Calculated properties

1. La3NiSi3 (Imm2): r²SCAN total magnetic moment per atom 0.08 μB/atom
2. CoInF7 (No. 44): r2SCAN+U+rVV10 total magnetic moment per atom 0.00 μB/atom
3. Rb3SrPu2O9 (Cm): r2SCAN+U total magnetic moment per atom 0.07 μB/atom
4. Ni3GaGe4Si (No. 44): revTPSS total magnetic moment per atom 0.00 μB/atom
5. Ba3NiTa2O9 (No. 164): PBE0 (remark: in its own antiferromagnetic order) total magnetic moment per atom 0.00 μB/atom
6. CoMnN2 (No. 160): r²SCAN total magnetic moment per atom 0.00 μB/atom
7. Zr4CoCu3 (No. 25): r²SCAN total magnetic moment per atom 0.00 μB/atom
8. Ba6IrAg (No. 163): r²SCAN total magnetic moment per atom 0.07 μB/atom
9. RbHgBi (P63/mmc): r2SCAN+rVV10 total magnetic moment per atom 0.00 μB/atom
10. SrCu2O3 (No. 65): r²SCAN total magnetic moment per atom 0.00 μB/atom
11. MnSO4 (Cmcm), +3% shear strain between [010] and [100]: r²SCAN total magnetic moment per atom 0.83 μB/atom
12. LuIn3O6 (No. 155): r²SCAN total magnetic moment per atom 0.00 μB/atom
13. BaMoO2F (No. 123): r2SCAN+U total magnetic moment per atom 0.00 μB/atom
14. YCrF7 (No. 14): r2SCAN+U total magnetic moment per atom 0.22 μB/atom
15. Ag2CoI4 (P-42m), spins 120° spiral: HSE06 total magnetic moment per atom 0.02 μB/atom
16. Cd2SiS4 (No. 82): HSE06 total magnetic moment per atom 0.00 μB/atom
17. Bi2NiO6 (No. 136): HSE06 total magnetic moment per atom 0.00 μB/atom
18. Na2CoAuO4 (No. 38): r2SCAN+U total magnetic moment per atom 0.00 μB/atom
19. ScFe4Sn6 (No. 121): r²SCAN total magnetic moment per atom 0.82 μB/atom
20. KSbTeO6 (No. 149): r2SCAN+rVV10 total magnetic moment per atom 0.00 μB/atom
21. RbAgNpS3 (No. 63): r2SCAN+rVV10 total magnetic moment per atom 0.50 μB/atom
22. Nb4Mo3Co2 (No. 164): MS-PBEl total magnetic moment per atom 0.33 μB/atom
23. K4Ac3PuS8 (R-3m): r2SCAN+rVV10 total magnetic moment per atom 0.31 μB/atom
24. MgZr3Fe8 (No. 160): r²SCAN total magnetic moment per atom 1.20 μB/atom